Ba3RuP3 in P-1 by DFT-r2SCAN => cell volume V (Z = 8) 1693 Å³, volume per atom 30.24 Å³
Sn2Hg3Se2Te3 in Imm2 by PET-OMAD-S (machine-learned potential) => unit-cell volume 531.5 Å³, number of atoms in the cell 20
SrPtZn in P-6m2 by r²SCAN+SOC => volume of the unit cell (3 atoms) 71.02 Å³, volume per atom 23.67 Å³
ScYAsSb in R3m by OFR2 => unit-cell volume (hexagonal axes) 291.9 Å³, number of atoms in the cell 12